formula  symmetry  theory  result
C10H22Cl4Cu2N2  P21/c, no. 14  r2SCAN+rVV10  nitrogen 2p occupation number per atom 3.1; VBM-referenced center of mass of the occupied N 2p partial DOS -8.78 eV; hydrogen 1s occupation number per atom 0.6; VBM-referenced center of mass of the occupied H 1s partial DOS -6.54 eV; copper 3d occupation number per atom 9.8; VBM-referenced center of mass of the occupied Cu 3d partial DOS -0.94 eV
Ba6Pd2PtAu  R3, no. 146  r2SCAN meta-GGA  barium 5p occupation number per atom 6.0; mean energy of the filled barium 5p states measured from the Fermi level -14.13 eV; palladium 4d occupation number per atom 9.7; mean energy of the filled palladium 4d states measured from the Fermi level -2.64 eV; platinum 5d occupation number per atom 9.5; mean energy of the filled platinum 5d states measured from the Fermi level -2.88 eV
BaAg2SnTe3Se  P1, no. 1  r2SCAN+rVV10  silver 4d occupation number per atom 9.9; VBM-referenced center of mass of the occupied Ag 4d partial DOS -4.28 eV; barium 5p occupation number per atom 6.0; VBM-referenced center of mass of the occupied Ba 5p partial DOS -13.90 eV; tin 5s occupation number per atom 1.4; VBM-referenced center of mass of the occupied Sn 5s partial DOS -8.56 eV
Rb2HfSi2O7  P21/m, no. 11  r2SCAN meta-GGA  oxygen 2p occupation number per atom 5.1; VBM-referenced center of mass of the occupied O 2p partial DOS -2.33 eV
Hf4TiZn3  P4/mmm, no. 123  r2SCAN meta-GGA  hafnium 5d occupation number per atom 3.4; mean energy of the filled hafnium 5d states measured from the Fermi level -1.73 eV; titanium 3d occupation number per atom 2.9; mean energy of the filled titanium 3d states measured from the Fermi level -1.05 eV; zinc 3d occupation number per atom 9.9; mean energy of the filled zinc 3d states measured from the Fermi level -7.30 eV
Pr(HF)(BF4)2F  P21/m, no. 11  r2SCAN meta-GGA  praseodymium 5d occupation number per atom 0.9; VBM-referenced center of mass of the occupied Pr 5d partial DOS -2.77 eV; boron 2p occupation number per atom 0.8; VBM-referenced center of mass of the occupied B 2p partial DOS -4.63 eV; hydrogen 1s occupation number per atom 0.3; VBM-referenced center of mass of the occupied H 1s partial DOS -5.86 eV
CeSiO4  I41/amd, no. 141  r2SCAN meta-GGA  oxygen 2p occupation number per atom 4.9; VBM-referenced center of mass of the occupied O 2p partial DOS -2.13 eV
K3CeY3Te8  R-3m, no. 166  r2SCAN+rVV10  tellurium 5s occupation number per atom 1.7; VBM-referenced center of mass of the occupied Te 5s partial DOS -9.94 eV; tellurium 5p occupation number per atom 4.7; VBM-referenced center of mass of the occupied Te 5p partial DOS -1.51 eV
Zr6RuN4  Cmcm, no. 63  r2SCAN meta-GGA  zirconium 4d occupation number per atom 2.6; mean energy of the filled zirconium 4d states measured from the Fermi level -3.17 eV; ruthenium 4d occupation number per atom 7.3; mean energy of the filled ruthenium 4d states measured from the Fermi level -2.58 eV; nitrogen 2p occupation number per atom 4.1; mean energy of the filled nitrogen 2p states measured from the Fermi level -5.10 eV
LaNbIr2Al  I-4m2  r2SCAN meta-GGA  iridium 5d occupation number per atom 7.9; mean energy of the filled iridium 5d states measured from the Fermi level -3.28 eV; aluminum 3p occupation number per atom 2.1; mean energy of the filled aluminum 3p states measured from the Fermi level -3.43 eV
SrRhAgGe  P4/nmm, no. 129  r2SCAN meta-GGA  rhodium 4d occupation number per atom 8.4; mean energy of the filled rhodium 4d states measured from the Fermi level -3.00 eV; silver 4d occupation number per atom 9.9; mean energy of the filled silver 4d states measured from the Fermi level -4.84 eV; germanium 4s occupation number per atom 1.5; mean energy of the filled germanium 4s states measured from the Fermi level -8.99 eV
La2TiAu3Ge4  P-4m2  r2SCAN meta-GGA  lanthanum 5d occupation number per atom 2.1; mean energy of the filled lanthanum 5d states measured from the Fermi level -2.88 eV; lanthanum 4f occupation number per atom 0.2; mean energy of the filled lanthanum 4f states measured from the Fermi level -1.99 eV; titanium 3d occupation number per atom 2.8; mean energy of the filled titanium 3d states measured from the Fermi level -1.49 eV